γ-ZrNiH₃; DFT (r2SCAN); conventional cell volume 157.6 Å³; number of formula units Z 4